Computed values

hexagonal CrS [#194] was studied in DFT (r2SCAN) (remark: not the ground state), where its volume of the conventional unit cell (Z = 2) equals 66.62 Å³.
orthorhombic Al₄Ag₄CaSr [#74] was studied in HISS, where its volume of the conventional unit cell equals 867.0 Å³ and its number of atoms in the cell equals 40.
Within PET-OMat-S+D3(BJ) (machine-learned potential), hexagonal ScCuO₂ [#187] is found to have a volume of the conventional unit cell (4 atoms) of 48.54 Å³.
tetragonal ScSi₂TaO₈ [#119] was studied in DFT (PBEsol), where its volume of the conventional unit cell equals 249.1 Å³, its number of formula units Z equals 2 and its volume per atom equals 10.38 Å³.
Within PBE+U, Bi2CrFeO6 [R3] is found to have a volume of the conventional unit cell (hexagonal axes, 30 atoms) of 380.4 Å³.
Within r2SCAN+rVV10, trigonal SnKP [#164] is found to have a volume of the conventional unit cell of 174.8 Å³ and a number of formula units Z of 2.
BaCuRuAs2 [I-4m2] was studied in DFT (PBE), where its volume of the conventional unit cell equals 216.8 Å³, its number of atoms in the cell equals 10 and its volume per atom equals 21.68 Å³.
Ca3FeN3 [Cmcm] was studied in PET-OMat-S (machine-learned potential), where its volume of the conventional unit cell (28 atoms) equals 431.1 Å³.
Within DFT (LDA), GaB5N5P [P3m1] is found to have a volume of the conventional unit cell (12 atoms) of 117.4 Å³.
tetragonal Cu₃SiTe₄ [#121] was studied in r2SCAN+rVV10, where its volume of the conventional unit cell equals 404.0 Å³ and its number of atoms in the cell equals 16.
Within r2SCAN+rVV10, triclinic SbI₃Cl₈ [#2] is found to have a volume of the conventional unit cell (12 atoms) of 372.7 Å³.
Within DFT (r2SCAN), rhombohedral NiAg₂O₂ [#166] is found to have a volume of the conventional unit cell (hexagonal axes, Z = 3) of 177.7 Å³ and a volume per atom of 11.85 Å³.
matlockite-type BaFCl [P4/nmm] was studied in DFT (PBE), where its volume of the conventional unit cell equals 145.0 Å³ and its number of atoms in the cell equals 6.
hexagonal GaHfPd₂ [#194] was studied in DFT (r2SCAN), where its volume of the conventional unit cell equals 134.5 Å³ and its number of atoms in the cell equals 8.
InGaSb2 [P4/mmm] was studied in DFT (PBE), where its volume of the conventional unit cell equals 108.9 Å³ and its number of formula units Z equals 1.
Within DFT (r2SCAN), Zr6Si2P [P-62m] is found to have a volume of the conventional unit cell of 174.5 Å³ and a number of atoms in the cell of 9.
t-HfO₂ was studied in DFT (PBE), where its volume of the conventional unit cell (Z = 2) equals 67.96 Å³ and its volume per atom equals 11.33 Å³.
Ge [I4/mmm] was studied in DFT (r2SCAN), where its volume of the conventional unit cell equals 193.6 Å³ and its number of atoms in the cell equals 8.
tetragonal Cd₂SSe [#122] was studied in Stillinger-Weber (force field), where its volume of the conventional unit cell (16 atoms) equals 419.6 Å³.
monoclinic InTl₂Sc₃Te₆ [#12] was studied in hybrid DFT (HSE06), where its volume of the conventional unit cell equals 757.7 Å³ and its number of atoms in the cell equals 24.
hexagonal RuLaP [#194] was studied in SevenNet-0 (machine-learned potential), where its volume of the conventional unit cell equals 123.5 Å³ and its number of atoms in the cell equals 6.
orthorhombic PbSe₂ [#58] was studied in DFT (r2SCAN), where its volume of the conventional unit cell equals 192.0 Å³ and its number of atoms in the cell equals 6.
Within DFT (PBEsol), α-ThSi2-type LaSi₂ is found to have a volume of the conventional unit cell (Z = 4) of 252.1 Å³.
Within r2SCAN+rVV10, double perovskite WMnBa₂O₆ is found to have a volume of the conventional unit cell (Z = 4) of 546.0 Å³.
Within r2SCAN+U+rVV10, rhombohedral MoVCl₆ [#148] is found to have a volume of the conventional unit cell (hexagonal axes, 24 atoms) of 521.3 Å³ and a volume per atom of 21.72 Å³.
Within MACE-MPA-0 (machine-learned potential), monoclinic MgGeO₃ [#12] is found to have a volume of the conventional unit cell of 209.5 Å³ and a number of formula units Z of 4.
Within DFT (r2SCAN), orthorhombic Ga₂Tl₂Ti₇B₈ [#31] is found to have a volume of the conventional unit cell (38 atoms) of 469.3 Å³.
rhombohedral Al₈C₃N₄ [#166] was studied in hybrid DFT (HSE06), where its volume of the conventional unit cell (hexagonal axes) equals 493.7 Å³ and its number of formula units Z equals 3.
Within hybrid DFT (HSE06), rhombohedral Al₃ZnTi₂ [#166] is found to have a volume of the conventional unit cell (hexagonal axes) of 278.8 Å³, a number of formula units Z of 3 and a volume per atom of 15.49 Å³.
Within PET-OMAD-S (machine-learned potential), triclinic ZnMg₃Si₄N₈ [#1] is found to have a volume of the conventional unit cell of 169.1 Å³, a number of formula units Z of 1 and a volume per atom of 10.57 Å³.
Within DFT (r2SCAN), cubic BiNi₂Lu [#225] is found to have a volume of the conventional unit cell of 271.5 Å³, a number of atoms in the cell of 16 and a volume per atom of 16.97 Å³.
Within DFT (r2SCAN), tetragonal Zn₄AuPt₃ [#123] is found to have a volume of the conventional unit cell (Z = 1) of 116.6 Å³ and a volume per atom of 14.58 Å³.